Simulation summary

[r2SCAN with HSE06 band edges] forsterite (Mg2SiO4) (space group Pnma, #62), native Si interstitial (Si_i) (remark: further charges may be stable): E(0/+1) - E_VBM = 5.00 eV, E_CBM - E(0/+1) = 1.70 eV